Computed values

When La2CrNi3As4 (No. 115) is calculated with r2SCAN with spin–orbit coupling, the magneto-crystalline anisotropy energy density K_MCA is -0.19 MJ/m³, the magnetic anisotropy energy (MAE) is -0.21 meV per magnetic atom and the spin-only magnetisation is 0.24 T. When Dy3SbO3 (No. 12) is calculated with DFT (r2SCAN), the static dielectric constant is 24.5. We ran DFT-PBEsol on Ti4CuAgAl6 (No. 12) and found that its aggregate compressional wave velocity VP is 6.781 km s⁻¹, its vt (polycrystal) is 3.905 km s⁻¹ and its Debye characteristic temperature from elastic data is 519.7 K. When W5B2C4 (No. 194) is calculated with time-dependent r2SCAN, the energy loss at the strongest EEL peak by time-dependent density functional theory is 27.6 eV.